DFT results

compound & space group & system & theory & remark & result \\
\hline
rhombohedral GaF$_3$ & - & Zn incorporated on the Ga sublattice & r2SCAN with HSE06 band edges & further charges may be stable & free-to-bound emission linewidth at 300 K (electron capture in charge state 0) 0.82 eV \\
ferroelectric NbLiO$_3$ & R3c & F incorporated on the O sublattice & HSE06 & further charges may be stable & FWHM at 300 K of the luminescence from hole capture by a centre of charge 0 0.68 eV \\
hafnon (HfSiO$_4$) & - & Al incorporated on the Si sublattice & r2SCAN with HSE06 band edges & further charges may be stable & free-to-bound emission linewidth at 300 K (electron capture in charge state 0) 0.71 eV \\
rhombohedral HgMg$_4$S$_5$ & R3m & N incorporated on the S sublattice, site 3a at 0 0 0.15 & r2SCAN with HSE06 band edges & further charges may be stable & free-to-bound emission linewidth at 300 K (electron capture in charge state 0) 0.48 eV \\
CsCdBr3 & P63/mmc & Se on Br's site & r2SCAN+rVV10 with HSE06 band edges & - & free-to-bound emission linewidth at 300 K (electron capture in charge state 0) 0.48 eV \\
tetragonal ULi$_4$O$_5$ & I4/m & Cl incorporated on the O sublattice, site 8h at 0.09 0.71 0 & r2SCAN with HSE06 band edges & - & FWHM at 300 K of the luminescence from hole capture by a centre of charge 0 0.63 eV \\
rhombohedral Zr$_7$Sr$_2$O$_{16}$ & R-3 & Sr antisite on the Zr site, site 18f at 0.0 0.37 0.89 & r2SCAN with HSE06 band edges & further charges may be stable & free-to-bound emission linewidth at 300 K (electron capture in charge state -1) 0.69 eV \\